First-principles data

Q: What does r²SCAN+rVV10 give for melt-quenched amorphous hafnium silicon aluminum oxide (Hf0.6Si0.21Al0.19O1.905) (remark: a learned potential made the glass)?
A: The S_vib at T = 300 K is 2.16 k_B per atom and the phonon zero-point energy is 79.2 meV atom⁻¹.

Task: estimate the r²SCAN+rVV10 result for melt-quenched amorphous bismuth titanium tellurium oxide (Bi0.34Ti0.07Te0.59O1.83) (remark: a learned potential made the glass).
Answer: S_vib at T = 300 K 3.13 k_B per atom and phonon zero-point energy 58.1 meV atom⁻¹

Q: What does r²SCAN+rVV10 give for amorphous Si72Zr21Al7 oxynitride with 72% N (remark: a learned potential made the glass)?
A: The S_vib at T = 300 K is 1.52 k_B per atom and the phonon zero-point energy is 101 meV atom⁻¹.

Q: What does r²SCAN+rVV10 give for melt-quenched amorphous Se-As (38 at.% As, balance Se) (remark: a learned potential made the glass)?
A: The S_vib at T = 300 K is 5.08 k_B per atom and the phonon zero-point energy is 25.9 meV atom⁻¹.

Task: estimate the r²SCAN+rVV10 result for melt-quenched amorphous Ta-Al-O (cation ratio Ta:Al = 82:18) (remark: a learned potential made the glass).
Answer: S_vib at T = 300 K 2.35 k_B per atom and phonon zero-point energy 74.6 meV atom⁻¹

Task: estimate the r²SCAN+rVV10 result for melt-quenched amorphous Si-doped GeO2 (13 cation % Si) (remark: a learned potential made the glass).
Answer: S_vib at T = 300 K 2.27 k_B per atom and phonon zero-point energy 82.5 meV atom⁻¹

Task: estimate the r²SCAN+rVV10 result for melt-quenched amorphous Te-Sb-P (34 at.% Sb and 14 at.% P, balance Te) (remark: a learned potential made the glass).
Answer: S_vib at T = 300 K 5.68 k_B per atom and phonon zero-point energy 21.4 meV atom⁻¹

Task: estimate the r²SCAN+rVV10 result for melt-quenched amorphous Se-Ge-Sb (29 at.% Ge and 14 at.% Sb, balance Se) (remark: a learned potential made the glass).
Answer: S_vib at T = 300 K 4.99 k_B per atom and phonon zero-point energy 25.5 meV atom⁻¹